First-principles data

According to DFT-r2SCAN, Ni5SnSb [P4/mmm, tetragonal] has a density of electronic states at εF of 0.50 per eV per atom. According to DFT-r2SCAN, Mg6Ni [P-1, triclinic] has a density of electronic states at εF of 0.31 per eV per atom. According to r2SCAN+rVV10, Na3PdBr6 [R-3, rhombohedral] has a density of electronic states at εF of 0.55 per eV per atom. At the DFT-r2SCAN level, Ta2AuAl3 [P63/mmc] shows a density of electronic states at εF of 0.21 per eV per atom. According to r2SCAN+rVV10, Sr4SbAs2 [I-42d] has a density of electronic states at εF of 0.84 per eV per atom. According to DFT-r2SCAN, ScMn5Pt6 [Cmmm, orthorhombic] has a density of electronic states at εF of 0.25 per eV per atom. According to DFT-r2SCAN, Zr5NiPb3 [P63/mcm, hexagonal] has a density of electronic states at εF of 0.84 per eV per atom. At the DFT-r2SCAN level, La4Cu3In [Pmm2, orthorhombic] shows a density of electronic states at εF of 0.81 per eV per atom. According to r2SCAN+rVV10, Ba7Se5S [Cmcm, orthorhombic] has a density of electronic states at εF of 0.28 per eV per atom. At the DFT-r2SCAN level, Sr8NiIn2 [C2/m, monoclinic] shows a density of electronic states at εF of 0.62 per eV per atom. According to DFT-r2SCAN, Ca2Zn2Ge [C2/m, monoclinic] has a density of electronic states at εF of 0.29 per eV per atom. At the DFT-r2SCAN level, Rh2IrZn9 [P-1, triclinic] shows a density of electronic states at εF of 0.36 per eV per atom.